Computed values

Calculations on calcium ferrite-type strontium indium oxide with r2SCANh yield a net moment of 0.00 μB per formula unit.
With r²SCAN, we obtain for Au2ScRuO6 (#201) a net moment of 2.0 μB per formula unit.
Calculations on CsSnBrCl2 (#14) with r2SCAN+rVV10 yield a net moment of 0.00 μB per formula unit.
Calculations on CsAg (#215) with PBE yield a net moment of 0.00 μB per formula unit.